DFT results

formula, symmetry, system, theory, "average κ_lat (r2SCAN+vdW, 300 K) [W/(m·K)]", "worst-direction phonon thermal conductivity kph at 300 K (Boltzmann transport, r2SCAN) [W/(m·K)]", r2SCAN Boltzmann-transport lattice thermal conductivity anisotropy (highest/lowest direction) at 300 K, average phonon linewidth-to-frequency ratio at 300 K from the Boltzmann transport equation with r2SCAN [%], fraction of the phonon thermal conductivity carried by interband tunneling at 300 K (r2SCAN BTE) [%]
Ba2SbI, No. 166, temperature: 300, Boltzmann equation in r²SCAN+rVV10, 1.66, 1.24, 1.50, 1.90, 4.00
WMoS4, P-6m2, temperature: 300, Boltzmann equation in r²SCAN+rVV10, 93.2, 1.60, 87.03, 0.18, 0.05